Compound, Symmetry, Functional, Result
Zr2GeN4, P21/m, r2SCAN, volume of the unit cell (Z = 4) 356.7 Å³
La2PdPtGa2N2, P21/m, r2SCAN, volume of the unit cell (16 atoms) 281.9 Å³; volume per atom 17.62 Å³